DFT results

Q: What does HSE give for Cu2NiO2 (P-3m1)?
A: The cell volume V is 50.40 Å³ and the number of atoms in the cell is 5.

Task: estimate the GGA-PBEsol result for monoclinic Tl2HfCl4I2 (C2/m).
Answer: cell volume V (18 atoms) 561.0 Å³

Q: What does vdW-DF2 give for trigonal CuRh2 (P-3m1)?
A: The cell volume V is 44.41 Å³ and the number of atoms in the cell is 3.

Q: What does PET-MAD-S 1.6 (machine-learned potential) give for cubic NbWMo2 (Fm-3m)?
A: The cell volume V (Z = 4) is 260.4 Å³.

Q: What does r²SCAN give for Ge4Si7C (Pm)?
A: The cell volume V (Z = 1) is 228.7 Å³.

Q: What does GGA-PBEsol give for monoclinic Ni2CuAl5 (P2)?
A: The cell volume V (Z = 1) is 105.5 Å³.

Q: What does r²SCAN give for wurtzite ZnTe?
A: The cell volume V is 114.3 Å³ and the number of formula units Z is 2.

Q: What does HSEsol give for LaPt (Cmcm)?
A: The cell volume V is 196.6 Å³ and the number of formula units Z is 4.

Q: What does EAM (force field) give for B2 MgAg (Pm-3m)?
A: The cell volume V (2 atoms) is 39.34 Å³ and the volume per atom is 19.67 Å³.

Q: What does r²SCAN give for monoclinic La3Cu4In7 (C2/m)?
A: The cell volume V is 634.8 Å³ and the number of atoms in the cell is 28.

Q: What does mBEEF give for rhombohedral BaAl2HfO6 (R-3)?
A: The cell volume V (hexagonal axes) is 426.7 Å³ and the number of formula units Z is 3.

Q: What does HSE give for RbCaCO3F (P-6m2)?
A: The cell volume V (Z = 1) is 106.3 Å³.

Q: What does MACE-MPA-0 (machine-learned potential) give for trigonal ordered HgSe0.5S0.5 (P3m1)?
A: The cell volume V is 116.3 Å³ and the number of atoms in the cell is 4.

Q: What does PET-OMat-S (machine-learned potential) give for orthorhombic SrMoO3?
A: The cell volume V is 265.7 Å³ and the number of formula units Z is 4.

Q: What does r2SCAN+rVV10 give for trigonal Ca3Bi2Sc3Se4 (P-3m1)?
A: The cell volume V is 300.7 Å³ and the number of atoms in the cell is 12.

Q: What does GGA-PBEsol give for Ti5VAg8 (Cmmm) (remark: not the ground state)?
A: The cell volume V is 456.3 Å³ and the number of atoms in the cell is 28.

Task: estimate the r2SCAN+rVV10 result for monoclinic KV3O8 (P21/m).
Answer: cell volume V (Z = 2) 329.8 Å³

Q: What does GGA-PBEsol give for Nb9Fe2Ru (C2/m)?
A: The cell volume V (24 atoms) is 380.0 Å³.

Q: What does GGA-PBEsol give for tetragonal SnPbSeS (P4/mmm)?
A: The cell volume V (Z = 1) is 104.2 Å³ and the volume per atom is 26.04 Å³.

Q: What does EAM (force field) give for hexagonal AlCu (P-6m2) (remark: doubtful: it relaxed to a cell whose proportions differ from the given one's by over 8%)?
A: The cell volume V (Z = 1) is 28.66 Å³.

Task: estimate the PET-OMAD-S (machine-learned potential) result for orthorhombic WTi3C4 (Amm2).
Answer: cell volume V (16 atoms) 205.0 Å³

Q: What does r2SCAN+U give for rhombohedral MgNiO2 (R-3m)?
A: The cell volume V (hexagonal axes) is 110.5 Å³, the number of formula units Z is 3 and the volume per atom is 9.210 Å³.

Task: estimate the GGA-PBE result for RbEuCl3 (Pnma).
Answer: cell volume V (20 atoms) 680.4 Å³

Q: What does GGA-PBEsol give for hexagonal LaAg3B2 (P6/mmm)?
A: The cell volume V (6 atoms) is 93.01 Å³ and the volume per atom is 15.50 Å³.

Task: estimate the r²SCAN result for BaSrHg2Sb2 (P-3m1).
Answer: cell volume V 193.2 Å³ and number of atoms in the cell 6

Q: What does r2SCAN+rVV10 give for BaZrWO6 (P312)?
A: The cell volume V (9 atoms) is 141.1 Å³.

Q: What does MACE-MPA-0+D3(BJ) (machine-learned potential) give for cubic Pb2TiSnO6 (Fm-3m)?
A: The cell volume V (40 atoms) is 520.8 Å³.

Task: estimate the LDA result for tetragonal LaRhSiP (P4/nmm).
Answer: cell volume V (8 atoms) 151.8 Å³

Q: What does GGA-PBEsol give for MgCuAgTiS4 (I-4)?
A: The cell volume V is 328.6 Å³, the number of formula units Z is 2 and the volume per atom is 20.54 Å³.

Task: estimate the HSE result for MnCu5Ge2 (Amm2) (remark: not the ground state).
Answer: cell volume V (16 atoms) 213.9 Å³ and volume per atom 13.37 Å³

Q: What does LDA give for CsCl-type HfRh?
A: The cell volume V (2 atoms) is 32.88 Å³.

Q: What does GFN1-xTB (tight binding) give for nevskite (BiSe)?
A: The cell volume V is 320.4 Å³ and the number of formula units Z is 6.